Calculated properties

Calculations on Cu2In2SiS6 (Cc) with derived from AMSET without the carriers' screening of phonons (r2SCAN's bands fitted to HSE06's, with spin-orbit coupling), and from the phonons' Boltzmann equation (r2SCAN) yield a p-type zT_max at 600 K with κ<sub>lat</sub> extrapolated from 300 K of 0.402.